Simulation summary

Calculations on NbPd5Pt6 [Immm, No. 71] with r²SCAN yield a per-atom electron population of the occupied Nb(4d) states of 3.9, a normalized first moment of the occupied Nb 4d projected density of states about EF of -3.65 eV, a per-atom electron population of the occupied Pd(4d) states of 9.2, a normalized first moment of the occupied Pd 4d projected density of states about EF of -2.82 eV, a per-atom electron population of the occupied Pt(5d) states of 8.9 and a normalized first moment of the occupied Pt 5d projected density of states about EF of -3.31 eV.
With r²SCAN, we obtain for AgCuSbO4 [Imma] a Cu spin moment magnitude (with SOC) of 0.64 Bohr magnetons and a net spin magnetisation including spin-orbit coupling of 1.00 μB per formula unit.
With vdW-DF2, we obtain for tetragonal BaC2 [I4/mmm] a volume per atom of 24 Å^3/atom.
Calculations on YUSi2O8 [I-4m2, No. 119] with r²SCAN+U yield an Y-site Vzz of 3.50 ×10²¹ V/m² and an EFG asymmetry parameter η at the Y site of 0.00.
Calculations on p-type transport in AgCuAl2O4 [P-6m2, No. 187] with HSE06+SOC yield a Seebeck coefficient at 600 K and a carrier concentration of 1e+18 cm⁻³ of 824 μV/K, a Seebeck coefficient at 600 K and a carrier concentration of 1e+19 cm⁻³ of 626 μV/K, a Seebeck coefficient at 600 K and a carrier concentration of 1e+20 cm⁻³ of 427 μV/K and a Seebeck coefficient at 600 K and a carrier concentration of 1e+21 cm⁻³ of 226 μV/K.
Calculations on p-type transport in HgGa4As4Se [R3m, No. 160] with HSE06+SOC yield a Seebeck coefficient at 300 K and a carrier concentration of 1e+18 cm⁻³ of 364 μV/K, a Seebeck coefficient at 300 K and a carrier concentration of 1e+19 cm⁻³ of 194 μV/K, a Seebeck coefficient at 300 K and a carrier concentration of 1e+20 cm⁻³ of 86 μV/K and a Seebeck coefficient at 300 K and a carrier concentration of 1e+21 cm⁻³ of 36 μV/K.
Calculations on V on La's site in La2GeI2 [R-3m] with r²SCAN+rVV10 with HSE06 band edges (remark: further charges may be stable) yield a zero-phonon line for hole capture in charge state 0 of 0.36 eV, a dFC (hole capture, initial charge state 0) of 0.21 eV, a mean phonon energy ħω for hole capture at q = 0 of 17 meV, a Huang–Rhys factor (lower bound) for hole capture in the 0 charge state of 12.6 and a classical activation energy for non-radiative capture of a hole by the defect with charge 0 of 0.02 eV.
With r²SCAN, we obtain for CaYMg [P4/nmm, No. 129] a formation energy of 0.0 eV/atom.
With r²SCAN, we obtain for La3SbO7 [Cmcm] an incompressibility of 146 GPa.
Calculations on ordered BeS0.5Se0.5 [I-42d, No. 122] (at 5 GPa) with HSE06+BSE yield a RI at 589 nm (incl. excitons) of 2.489.
Calculations on CrO(PO4) [Cc, No. 9] with r²SCAN+U yield an average Bader volume of Cr of 6.8 Å³, an average Bader volume of P of 2.8 Å³ and an average Bader volume of O of 14.3 Å³.
Calculations on Cl incorporated on the S sublattice in 2H-tungsten disulfide with HSE06 yield a (0/+) donor level above the valence band of 1.09 eV and a donor ionization energy (0/+) of 0.57 eV.
With WC, we obtain for Ta2Co [I4/mcm, No. 140] an electronic DOS in a window of about ±0.4 eV centered on the Fermi energy of 0.935 states/eV per atom.
Calculations on Mo2IrNi [Cmmm] with LDA yield an electronic DOS in a window of about ±0.2 eV centered on the Fermi energy of 0.832 states/eV per atom and an average vF of 3.930 10⁵ m/s.
Calculations on CaYPd4Ga2 [P-6m2, No. 187] with r²SCAN yield a bandwidth of hyperbolic dispersion of 0.00 eV and a mean imaginary dielectric constant ε₂ due to interband transitions at wavelengths of 800 to 2500 nm of 28.
Calculations on La3CoAl2O9 [P-3m1] with HSE06 yield a calculated direct band gap of 4.40 eV and a calculated electronic band gap Eg with SOC included of 4.37 eV.
Calculations on Cu3Ti4O12 [Im-3, No. 204] with r²SCAN yield a modulus of the titanium nuclear quadrupole coupling e²Qq/h of 5.36 MHz, a highest Ti NQR frequency of 1.15 MHz, an O-site Vzz of 7.61 ×10²¹ V/m², an EFG asymmetry parameter η at the O site of 0.65, a modulus of the oxygen nuclear quadrupole coupling e²Qq/h of 4.71 MHz and a highest O NQR frequency of 1.32 MHz.
Calculations on LuAg2In [Fm-3m, No. 225] with r²SCAN yield an electronic DOS in a window of about ±0.2 eV centered on the Fermi energy of 0.322 states/eV per atom, an average vF of 8.027 10⁵ m/s, a ħω_p (directional average) of 5.145 eV and a (ρλ)_avg over directions of 15.91 10⁻¹⁶ Ω m².
With HSE06, we obtain for RhBiS [P213, No. 198] a volume per atom of 19 Å^3/atom.
With r²SCAN, we obtain for Pd6PH2 [P21/m, No. 11] a ρ of 10.12 g/cm^3, an E_hull (compound itself excluded from the hull) of 34 meV atom⁻¹, a crystal binding energy relative to isolated atoms of 3.88 eV/atom and a N(EF) of 0.35 per eV per atom.
Calculations on chlorine at an interfacial interstitial position in the Y3Si5(0001)/Si(111) contact (1.3×10¹⁴ per cm²) with HSE06 (remark: another sort of site lies lower; a lone dopant may differ; an idealized interface; the same calculation in r2SCAN failed its lab check) yield an electron Schottky barrier height of 0.25 eV and a φB,p of 0.90 eV.
Calculations on CsTbSiS4 [P212121, No. 19] with r²SCAN yield a Kurtz–Perry effective second-harmonic generation coefficient dKP of 0.61 pm/V, a maximum second-order NLO coefficient d for co-polarized fundamental and SH waves of 0.83 pm/V and a Miller δ of 0.016 pm/V.
Calculations on YHfCu2Sn2 [P-3m1, No. 164] with r²SCAN yield a wavelength at the reflectance minimum of 420 nm and a dip reflectance of 40 %.
Calculations on InAsS4 [I-4, No. 82] with QSGW with the vertex yield a bandgap Eg (QSGW + vertex) of 3.60 eV and a minimum direct band gap from QSGW with vertex corrections of 3.75 eV.